## tetragonal Y2Ni3CuSn4 (space group No. 115)
r2SCAN results
formation energy: -0.5 eV per atom

## malayaite (CaSnSiO5)
r2SCANh results
formation energy: -2.8 eV per atom

## NbRu5Si4 (space group P4/mmm)
PET-OMat-S (machine-learned potential) results
formation energy: -0.6 eV per atom

## trigonal TaRu4CN4 (space group No. 156)
SevenNet-0 (machine-learned potential) results
formation energy: 0.2 eV per atom

## tetragonal MgAg12In3 (space group No. 123)
r2SCAN results
formation energy: -0.1 eV per atom

## rhombohedral ScPt2Zn2Ga2 (space group No. 166)
r2SCAN results
formation energy: -0.8 eV per atom

## monoclinic La7Rh4Pt (space group No. 8)
r2SCAN results
formation energy: -0.8 eV per atom

## tetragonal Ir2CoNiAl4 (space group No. 99)
r2SCAN results
formation energy: -0.8 eV per atom

## orthorhombic Y5RuSi2 (space group No. 55)
r2SCAN results
formation energy: -0.6 eV per atom

## rhombohedral CsHgSb (space group No. 160)
LDA results
remark: doubtful: it includes the strain energy of another functional's geometry
formation energy: -0.3 eV per atom

## KSnCl3 (space group Pm-3m)
r2SCAN+rVV10 results
formation energy: -1.6 eV per atom

## trigonal MnRuCu3As (space group No. 156)
r2SCAN results
formation energy: 0.0 eV per atom

## rhombohedral K3Y3NpSe8 (space group No. 166)
r2SCAN+rVV10 results
formation energy: -2.0 eV per atom

## orthorhombic In4GaAsSb4 (space group No. 44)
optPBE-vdW results
formation energy: -0.1 eV per atom

## rhombohedral Sr6Ca2N4Se (space group No. 160)
PET-OMat-S (machine-learned potential) results
formation energy: -0.8 eV per atom

## orthorhombic Sc3MnC4 (space group No. 71)
r2SCAN results
formation energy: -0.6 eV per atom

## tetragonal Ir4RhAl5 (space group No. 83)
SG4 results
formation energy: -1.0 eV per atom

## Na2PbNpBr8 (space group P2/m)
r2SCAN+rVV10 results
formation energy: -1.5 eV per atom

## monoclinic Pb2SnZnSe4 (space group No. 6)
r2SCAN results
formation energy: -0.5 eV per atom

## CdGe0.125Si0.875P2 (space group No. 122), random alloy
r2SCAN results
formation energy: -0.3 eV per atom

## trigonal Y4O4NF (space group No. 164)
r2SCAN+rVV10 results
formation energy: -3.5 eV per atom

## orthorhombic BaAg2Al (space group No. 63)
PET-OMat-S (machine-learned potential) results
formation energy: -0.2 eV per atom

## MgPt4Zn8 (space group I4/mmm)
r2SCAN results
formation energy: -0.4 eV per atom

## cubic Ag4LaY (space group No. 216)
PET-OMAD-S (machine-learned potential) results
formation energy: -0.2 eV per atom